Calculated properties

spinel LiFeCr4O8 was studied in r²SCAN+U, where its heat capacity C_v at 50 K equals 14 J/(mol K), its heat capacity C_v at 100 K equals 63 J/(mol K), its heat capacity C_v at 200 K equals 178 J/(mol K), its heat capacity C_v at 298 K equals 248 J/(mol K), its heat capacity C_v at 600 K equals 319 J/(mol K) and its heat capacity C_v at 1000 K equals 337 J/(mol K).

Within DFT (r2SCAN), Sr6AlRu2O12 (space group C2/m) is found to have a lattice vibrational entropy at 50 K of 29 J/(mol K), a lattice vibrational entropy at 100 K of 122 J/(mol K), a lattice vibrational entropy at 200 K of 317 J/(mol K), a lattice vibrational entropy at 298 K of 477 J/(mol K), a lattice vibrational entropy at 600 K of 804 J/(mol K) and a lattice vibrational entropy at 1000 K of 1063 J/(mol K).

Within r²SCAN+rVV10, rock-salt YSb (space group Fm-3m) is found to have a specific heat (300 K) of 0.233 J g⁻¹ K⁻¹ and an electronic contribution to the heat capacity of 0.2 J/(mol K).

NiPtNbO6 (space group #102) was studied in r²SCAN+U, where its energy above the convex hull equals 61 meV atom⁻¹, its total DOS at the Fermi energy equals 0.30 per eV per atom, its band-structure Sommerfeld coefficient γ_band equals 6.48 mJ/(mol K²), its ρ_calc equals 7.40 g cm⁻³ and its SOC-corrected formation energy equals -1.660 eV/atom.

Sr2Pd4ZnAs3 (space group #115) was studied in DFT (r2SCAN), where its energy above the convex hull equals 67 meV atom⁻¹, its cohesive energy (E_coh) equals 3.82 eV/atom, its total DOS at the Fermi energy equals 0.47 per eV per atom, its band-structure Sommerfeld coefficient γ_band equals 11.2 mJ/(mol K²) and its ρ_calc equals 7.52 g cm⁻³.

γ′-Ni3Al (-0.8% biaxial strain in the (001) plane) was studied in PBEsol+DMFT, where its γ equals 21.016 mJ/(mol K²). In the lab, unstrained Ni3Al (Pm-3m) shows a Sommerfeld coefficient of 35.732 mJ/(mol K²).

MnCuGa2 (space group #123) was studied in DFT (r2SCAN), where its energy above the convex hull equals 32 meV atom⁻¹, its cohesive energy (E_coh) equals 3.34 eV/atom, its total DOS at the Fermi energy equals 0.33 per eV per atom, its band-structure Sommerfeld coefficient γ_band equals 3.16 mJ/(mol K²) and its ρ_calc equals 7.91 g cm⁻³.

La3LuCu2O8 (space group P4mm) was studied in DFT (r2SCAN), where its energy above the convex hull equals 35 meV atom⁻¹, its cohesive energy (E_coh) equals 6.20 eV/atom, its total DOS at the Fermi energy equals 0.02 per eV per atom, its band-structure Sommerfeld coefficient γ_band equals 0.8 mJ/(mol K²) and its ρ_calc equals 7.35 g cm⁻³.